Calculated properties

InBi (F-43m) was studied in LDA, where its density of states N(E) averaged over approximately E$_{F}$ ± 0.4 eV equals 0.118 states/eV per atom. Ge5Se7 (C2/m) (+3% uniaxial strain along [100]) was studied in r2SCAN+rVV10, where its density of states N(E) averaged over approximately E$_{F}$ ± 0.4 eV equals 0.264 states/eV per atom. MnAg$_{2}$Ga (P4/mmm, #123) (cell parameters taken from MnCu$_{2}$Ga) was studied in PBEsol, where its density of states N(E) averaged over approximately E$_{F}$ ± 0.4 eV equals 0.372 states/eV per atom and its maximum site-projected spin moment equals 2.740 Bohr magnetons. Within PBEsol, Mo$_{3}$InO$_{9}$ (P6mm, #183) (+3.6% strain applied along the [0001] axis) is found to have a density of states N(E) averaged over approximately E$_{F}$ ± 0.4 eV of 0.306 states/eV per atom, a spin polarisation of the electronic states near the Fermi level of 16.02 %, a maximum site-projected spin moment of 0.222 Bohr magnetons, a strain energy per atom of 3.290 meV per atom and a uniaxial stress σ (positive in tension) of 2.161 GPa. Within AM05, Nb2IrPt5 (I4/mmm) is found to have a density of states N(E) averaged over approximately E$_{F}$ ± 0.4 eV of 0.930 states/eV per atom and a ΔE$_{mix}$ vs. Pm$\bar{3}$m NbIr$_{3}$ and Pm$\bar{3}$m NbPt$_{3}$ of -9.337 meV per atom. A gold substitutional on silver (Au$_\text{Ag}$) in LuAgSn (P$\bar{6}$2m, #189) (Au doping level: 11.1%) was studied in HSE12, where its density of states N(E) averaged over approximately E$_{F}$ ± 0.4 eV equals 0.107 states/eV per atom. Within r2SCAN+D3(BJ)-ATM, a selenium substitutional on sulfur (Se$_\text{S}$) (site 1 of 2) in Zr$_{3}$S$_{2}$Te$_{4}$ (P3m1, #156) (Se doping level: 12.5%) (remark: doubtful: the k-mesh, or the interpolation on it, may be too coarse) is found to have a density of states N(E) averaged over approximately E$_{F}$ ± 0.4 eV of 0.191 states/eV per atom. Within rVV10, TiNbZr4Zn6 (I4/mmm) is found to have a density of states N(E) averaged over approximately E$_{F}$ ± 0.4 eV of 0.701 states/eV per atom. Within r²SCAN, Al substituting for Zn in Rh2NiZn4 (I4/mmm) (1 in 16) is found to have a density of states N(E) averaged over approximately E$_{F}$ ± 0.4 eV of 0.230 states/eV per atom. Ti$_{5}$Pd$_{2}$NiSi$_{8}$ (Pm, #6) was studied in PBEsol, where its density of states N(E) averaged over approximately E$_{F}$ ± 0.4 eV equals 0.464 states/eV per atom. A cadmium substitutional on magnesium (Cd$_\text{Mg}$) (site 2 of 2) in Mg$_{3}$Sc$_{9}$O$_{2}$ (P$\bar{3}$m1, #164) (1 in every 6 substituted) was studied in HSE06, where its density of states N(E) averaged over approximately E$_{F}$ ± 0.4 eV equals 0.651 states/eV per atom. A silver substitutional on platinum (Ag$_\text{Pt}$) (next to 6 Te) in Pt$_{2}$Te$_{3}$ (C2/m, #12) (1 in every 12 substituted) was studied in r2SCAN+D3(BJ)-ATM, where its density of states N(E) averaged over approximately E$_{F}$ ± 0.4 eV equals 0.387 states/eV per atom. Within PBEsol, Sr$_{3}$MnBi$_{2}$O$_{9}$ (P$\bar{3}$m1, #164) is found to have a density of states N(E) averaged over approximately E$_{F}$ ± 0.4 eV of 0.091 states/eV per atom, a spin polarisation of the electronic states near the Fermi level of 9.71 % and a maximum site-projected spin moment of 2.665 Bohr magnetons. LaCuAuGe$_{2}$ (I$\bar{4}$m2, #119) was studied in vdW-DF3-opt2, where its density of states N(E) averaged over approximately E$_{F}$ ± 0.4 eV equals 0.268 states/eV per atom. Hg3Be4S3Te4 (R3m) was studied in r²SCAN, where its density of states N(E) averaged over approximately E$_{F}$ ± 0.4 eV equals 0.078 states/eV per atom. FePtPd$_{2}$ (P3m1, #156) (uudd state) was studied in r²SCAN, where its density of states N(E) averaged over approximately E$_{F}$ ± 0.4 eV equals 0.863 states/eV per atom, its maximum site-projected spin moment equals 3.169 Bohr magnetons and its total energy with respect to the ferromagnetically initialised state equals 240.2 meV per Fe atom. Within vdW-DF2, Ni$_{2}$PdCuIn$_{8}$ (P422, #89) is found to have a density of states N(E) averaged over approximately E$_{F}$ ± 0.4 eV of 0.533 states/eV per atom. Within N12, MgAlY6C2 (P4/mmm) (1 + 1 superlattice) is found to have a density of states N(E) averaged over approximately E$_{F}$ ± 0.4 eV of 0.750 states/eV per atom. Within LDA, a neutral missing titanium atom (V$_\text{Ti}$) in Ti$_{2}$Co (I4/mcm, #140) (24-atom simulation cell) is found to have a density of states N(E) averaged over approximately E$_{F}$ ± 0.4 eV of 1.319 states/eV per atom. Within PBEsol, K substituting for Rb (site 1 of 2) in Rb2Mo3As3 (P-6m2) (1 in 8) is found to have a density of states N(E) averaged over approximately E$_{F}$ ± 0.4 eV of 0.538 states/eV per atom. ScCu5Ga6Si (P1) (middle pair) was studied in PBEsol, where its density of states N(E) averaged over approximately E$_{F}$ ± 0.4 eV equals 0.271 states/eV per atom. Within PBEsol, Nb$_{5}$Ir$_{7}$ (Pmm2, #25) (P = 4 GPa) (remark: doubtful: the average over energy may be far from the value at the Fermi level itself, and can even change the other way) is found to have a density of states N(E) averaged over approximately E$_{F}$ ± 0.4 eV of 0.796 states/eV per atom. Sc$_{2}$RhGa$_{8}$ (Cmmm, #65) was studied in PBEsol, where its density of states N(E) averaged over approximately E$_{F}$ ± 0.4 eV equals 0.325 states/eV per atom. Within PBEsol, a neutral missing nickel atom (V$_\text{Ni}$) in Co$_{2}$NiAl$_{3}$ (P3m1, #156) (54-atom simulation cell) is found to have a density of states N(E) averaged over approximately E$_{F}$ ± 0.4 eV of 0.697 states/eV per atom, a spin polarisation of the electronic states near the Fermi level of -36.66 %, a cell spin magnetic moment of 21.62 Bohr magnetons and a maximum site-projected spin moment of 1.338 Bohr magnetons. Within PBEsol, Li$_{3}$MgZn$_{6}$Al$_{2}$ (R3m, #160) is found to have a density of states N(E) averaged over approximately E$_{F}$ ± 0.4 eV of 0.241 states/eV per atom and an ω$_{max}$(Γ) of the simulation cell of 382.1 cm⁻¹. Si$_{3}$Te$_{4}$ (C2/m, #12) was studied in MS2, where its density of states N(E) averaged over approximately E$_{F}$ ± 0.4 eV equals 0.323 states/eV per atom. Within OFR2, CoAg$_{2}$Ni$_{6}$Cu$_{6}$ (Fmm2, #42) is found to have a density of states N(E) averaged over approximately E$_{F}$ ± 0.4 eV of 0.858 states/eV per atom, a spin polarisation of the electronic states near the Fermi level of -53.03 % and a maximum site-projected spin moment of 1.792 Bohr magnetons. Sn$_{7}$Ge$_{4}$Si (P3m1, #156) was studied in PBEsol, where its density of states N(E) averaged over approximately E$_{F}$ ± 0.4 eV equals 0.135 states/eV per atom. Within optB86b-vdW, neutral oxygen in an interstitial position (O$_\text{i}$) in Rh$_{3}$PtGa$_{2}$ (P2/m, #10) (24-atom simulation cell) is found to have a density of states N(E) averaged over approximately E$_{F}$ ± 0.4 eV of 0.695 states/eV per atom. Within r2SCAN+SOC, BaPdSn$_{3}$ (Fmm2, #42) is found to have a density of states N(E) averaged over approximately E$_{F}$ ± 0.4 eV of 0.376 states/eV per atom. Within HISS, Cd4SnSe5 (C2/m) is found to have a density of states N(E) averaged over approximately E$_{F}$ ± 0.4 eV of 0.062 states/eV per atom. Within HSEsol, CuAl5 (I4/mcm) is found to have a density of states N(E) averaged over approximately E$_{F}$ ± 0.4 eV of 0.296 states/eV per atom.